Calculated properties

Crystal  Symmetry  Case  Method  Remark  Result
amorphous Ge$_{14}$Sb$_{18}$Se$_{68}$ (at.%)  -  -  r2SCAN with HSE06's shift  a learned potential made the glass; this method failed a lab check: Tauc gap, between like materials  calculated Tauc gap 1.599 eV
Be$_2$TlKCl$_6$  C2/c  -  r2SCAN+rVV10  -  hull distance 65 meV/atom; cohesion energy 3.60 eV atom⁻¹; crystal density 2.89 g/cm^3; ΔE$_f$ with SOC -1.686 eV atom⁻¹
Sr2MgZn2Sn2(PO4)4  P1  -  r2SCAN meta-GGA  -  enthalpy of formation -2.39 eV atom⁻¹
platinum manganese (MnPt)  P4/mmm  neutral Mn vacancy ($\mathrm{V_{Mn}}$), Mn-rich  r2SCAN meta-GGA  -  formation energy of the unrelaxed defect 2.15 eV; total magnetic moment change ΔM 4.9 μ_B